{"compound": "Co4AsP3S4", "space_group": "Cm, monoclinic", "method": "r²SCAN", "unit-cell volume [Å³]": 329.7, "number of formula units Z": 2}
{"compound": "InSb", "method": "r2SCAN+rVV10", "unit cell volume [Å³]": 277.2, "number of formula units Z": 4, "volume per atom [Å³]": 34.65}